Simulation summary

We ran r2SCAN on Ca2Mg2Hf3ZrO12 (space group P41) and found that its epitaxial strain on germanium (001) at the optimal symmetry-conserving lattice match is 2.2 %, its ε_misfit for the best simple lattice match to Ge(001) without symmetry breaking is 2.2 % and its epitaxial strain on Ge(001) (best simple match) is 2.2 %.